DFT results

crystal & space group & functional & remark & result \\
\hline
Mg2In & Pnma & r²SCAN & - & EFG V$_{zz}$ (In) 4.88 ×10²¹ V/m²; η$_Q$(In) 0.46; magnitude of e²qQ/h at the In site 91.0 MHz; frequency of the uppermost In NQR line 14.9 MHz \\
Pd4Ni & C2/m & PBEsol & doubtful & magnetic moment per atom 0.4 μB per atom \\
NbRh on α-Ga2O3(0001) & - & r2SCAN with HSE06 band edges & this method failed its lab check & electron injection barrier 0.83 eV; hole injection barrier 3.79 eV \\
cubic SrCu$_3$Hf$_4$O$_{12}$ & Im-3 & r2SCAN+U & - & η$_Q$(Hf) 0.00; magnitude of e²qQ/h at the Hf site 62.3 MHz; frequency of the uppermost Hf NQR line 13.4 MHz; EFG V$_{zz}$ (O) 4.17 ×10²¹ V/m²; η$_Q$(O) 0.37; magnitude of e²qQ/h at the O site 2.58 MHz \\
monoclinic Hg$_2$CdS$_3$ & Cc & r2SCAN+rVV10 & - & mean Hg on-site force constant 68 N/m; mean Cd on-site force constant 96 N/m; mean S on-site force constant 119 N/m \\
hexagonal Ca$_3$Al$_4$Si$_2$ & P-62m & r²SCAN & - & color coordinate L* 80; colour parameter a* 2; CIELAB b* (+ yellow, − blue) -2; CIELAB chroma C* 3 \\
C5H9Al3FN2O12P3 & P-1 & r2SCAN+rVV10 & - & m$_e$* 19.00 m_e \\
Sr2Cu3SnGe4 & P-4m2 & r²SCAN & - & reflectivity (450 nm) 50 %; reflectivity (550 nm) 49 %; reflectivity (633 nm) 52 %; reflectivity (650 nm) 53 % \\